DFT results

orthorhombic ZnGeN2 in Pna21, Cr on Zn's site
functional: HSE
(+1/+2) level relative to the valence band maximum: 0.86 eV
(+1/+2) level's depth below the conduction band minimum: 2.39 eV
(0/+1) level relative to the valence band maximum: 2.10 eV
donor ionization energy (0/+1): 1.15 eV

Bi₂Se₂S in Pnma, vacant Se site, Wyckoff position 4c at (0.22, 0.25, 0.3)
functional: HSE
remark: further charges may be stable
(0/+2) level relative to the valence band maximum: 1.39 eV
(0/+2) level's depth below the conduction band minimum: 0.15 eV

Sb₂S₃ in C2/m, F incorporated on the S sublattice, Wyckoff 4i, at 0.43 0 0.15 in direct coordinates
functional: r2SCAN+rVV10 with HSE06 band edges
remark: further charges may be stable
(−1/+1) level relative to the valence band maximum: 1.35 eV
(−1/+1) level's depth below the conduction band minimum: 0.41 eV

ZnTe, Zn-on-Te antisite
functional: HSE
(+1/+2) level relative to the valence band maximum: 0.78 eV
(+1/+2) level's depth below the conduction band minimum: 1.55 eV
(0/+1) level relative to the valence band maximum: 1.10 eV
donor ionization energy (0/+1): 1.22 eV
acceptor ionization energy (−1/0): 1.49 eV
(−1/0) level's depth below the conduction band minimum: 0.84 eV

smithsonite (ZnCO3) in R-3c, Eu on Zn's site
functional: HSE
(0/+1) level relative to the valence band maximum: 3.17 eV
donor ionization energy (0/+1): 2.66 eV

BaSi₇P₁₀ in P1, Ba interstitial
functional: r2SCAN with HSE06 band edges
remark: further charges may be stable
(+1/+2) level relative to the valence band maximum: 1.27 eV
(+1/+2) level's depth below the conduction band minimum: 0.11 eV
(0/+1) level relative to the valence band maximum: 1.35 eV
donor ionization energy (0/+1): 0.03 eV

scheelite-type WBaO₄, Nb incorporated on the W sublattice
functional: r2SCAN with HSE06 band edges
(+1/+2) level relative to the valence band maximum: 0.80 eV
(+1/+2) level's depth below the conduction band minimum: 5.52 eV
acceptor ionization energy (−1/0): 1.88 eV
(−1/0) level's depth below the conduction band minimum: 4.44 eV

HfO2 in Pca21, Al on Hf's site next to Ta on Hf's site
functional: PBE0
(+1/+2) level relative to the valence band maximum: 0.76 eV
(0/+1) level relative to the valence band maximum: 1.26 eV
acceptor ionization energy (−1/0): 5.38 eV
(−2/−1) level relative to the valence band maximum: 5.74 eV

skippenite (Bi2TeSe2) in R-3m, N on Se's site
functional: HSE
(−1/+3) level relative to the valence band maximum: 0.30 eV
(−1/+3) level's depth below the conduction band minimum: 0.89 eV

SnSr₂S₄ in Ama2, vacant S site, 4b (0.25, 0.07, 0.81)
functional: r2SCAN+rVV10 with HSE06 band edges
remark: further charges may be stable
(0/+2) level relative to the valence band maximum: 1.25 eV
(0/+2) level's depth below the conduction band minimum: 2.36 eV

PbBaF₆ in R3̄, S incorporated on the F sublattice
functional: HSE
remark: further charges may be stable
(+2/+3) level relative to the valence band maximum: 2.81 eV
(+2/+3) level's depth below the conduction band minimum: 2.55 eV
(+1/+2) level relative to the valence band maximum: 3.17 eV
(+1/+2) level's depth below the conduction band minimum: 2.19 eV
(0/+1) level relative to the valence band maximum: 3.64 eV
donor ionization energy (0/+1): 1.73 eV

CuLuSrS₃ in Cmcm, Lu-on-Cu antisite
functional: r2SCAN with HSE06 band edges
remark: further charges may be stable
(+1/+2) level relative to the valence band maximum: 2.12 eV
(+1/+2) level's depth below the conduction band minimum: 0.15 eV
(0/+1) level relative to the valence band maximum: 2.23 eV
donor ionization energy (0/+1): 0.04 eV